Formula	Symmetry	Method	Result
K3Na2TlCl6	C2/m	r²SCAN+rVV10	calculated E_gap 4.37 eV
CsNaLiSb	P21/m	r²SCAN+rVV10	ΔE_hull 16 meV atom⁻¹; atomisation energy per atom 2.20 eV atom⁻¹; ρ 3.45 g/cc; SOC-corrected formation energy -0.620 eV atom⁻¹